First-principles data

Formula; Space group; Functional; Result
Bi5O7(NO3); P21/c; DFT-r2SCAN; conventional cell volume (Z = 4) 1066 Å³
KGe2I5; I4/mcm, #140; r2SCAN+rVV10; "conventional cell volume 1167 Å³; number of formula units Z 4; volume per atom 36.47 Å³"
WMoRh6; P-6m2, #187; DFT-PBEsol; "conventional cell volume 110.6 Å³; number of formula units Z 1"
LiNpF6; Fm-3m; DFT-r2SCAN; conventional cell volume (Z = 4) 544.3 Å³
Na2[B(OH)4]Cl; P4/nmm; r2SCAN+rVV10; "conventional cell volume 245.0 Å³; number of formula units Z 2"
ScCo; Pm-3m; DFT-r2SCAN; "conventional cell volume (Z = 1) 30.90 Å³; volume per atom 15.45 Å³"
SrLaMgTaO6; Pc, #7; DFT-r2SCAN; "conventional cell volume 254.0 Å³; number of formula units Z 2; volume per atom 12.70 Å³"
AuIn2; Fm-3m, #225; DFT-PBE; conventional cell volume (12 atoms) 299.3 Å³
Tl2MgBr2Cl2; I4/mmm; r2SCAN+SOC; "conventional cell volume 409.8 Å³; number of formula units Z 2"
Tm2Sn2O7; Fd-3m; DFT-r2SCAN; "conventional cell volume 1092 Å³; number of atoms in the cell 88"
SrRhGa; P213; r2SCAN+rVV10; "conventional cell volume 286.3 Å³; number of atoms in the cell 12"
GaAl2Sb3; P3m1, #156; DFT-PBE; conventional cell volume (6 atoms) 181.1 Å³
PuPd6Hg; P4/mmm, #123; DFT-r2SCAN; conventional cell volume (8 atoms) 134.5 Å³
In5GaAs2Bi4; C2, #5; DFT (LDA); "conventional cell volume 774.8 Å³; number of formula units Z 2"
In3Ga4AlAs8; Pm, #6; PET-OMat-S (machine-learned potential); "conventional cell volume 414.7 Å³; number of formula units Z 1"
K2BaTa2O7; I4/mmm; MACE-MPA-0 (machine-learned potential); "conventional cell volume 367.7 Å³; number of atoms in the cell 24"
SmAgUO5; P-1; r2SCAN+rVV10; conventional cell volume (Z = 2) 240.5 Å³
YPdZn2Al; Imm2, #44; DFT-HSE06; "conventional cell volume 185.0 Å³; number of atoms in the cell 10"
MgRhIr2; Imm2, #44; DFT-r2SCAN; "conventional cell volume 114.2 Å³; number of atoms in the cell 8; volume per atom 14.28 Å³"
Ta2NbAsP2; Cc, #9; GAM; "conventional cell volume 370.6 Å³; number of atoms in the cell 24"
LiPdH; P4/mmm; DFT-PBEsol; "conventional cell volume (Z = 1) 29.82 Å³; volume per atom 9.941 Å³"
GaRuNbO6; P-1, #2; DFT-r2SCAN; conventional cell volume (Z = 2) 193.9 Å³
ScIn2GaO6; R3, #146; DFT-PBEsol; "conventional cell volume (hexagonal axes, Z = 3) 355.5 Å³; volume per atom 11.85 Å³"
SrHf2ZrN4; R-3m, #166; DFT-r2SCAN; "conventional cell volume (hexagonal axes) 310.8 Å³; number of atoms in the cell 24; volume per atom 12.95 Å³"
LiNiSi4; I4/mcm; DFT-PBE; conventional cell volume (Z = 4) 318.7 Å³
Pb2Ca2Sb2Se; I4/mmm, #139; DFT-HSE06; "conventional cell volume 475.3 Å³; number of atoms in the cell 14"
P2S; P2_1/m, #11; rev-vdW-DF2; "conventional cell volume (6 atoms) 118.6 Å³; volume per atom 19.76 Å³"
Ca5Rh9B2Bi2; P-6m2, #187; DFT-r2SCAN; "conventional cell volume 315.9 Å³; number of atoms in the cell 18"
SrCaPI; R3m, #160; DFT-PBEsol; "conventional cell volume (hexagonal axes, Z = 3) 371.7 Å³; volume per atom 30.98 Å³"
Ca2CoRhN2; Pmmm, #47; DFT-r2SCAN; "conventional cell volume 93.30 Å³; number of formula units Z 1; volume per atom 15.55 Å³"
Ta4Mo3; I4/mmm, #139; DFT-PBEsol; conventional cell volume (14 atoms) 231.0 Å³
TaNbSe3; P2_1/m, #11; DFT-r2SCAN; conventional cell volume (Z = 2) 205.8 Å³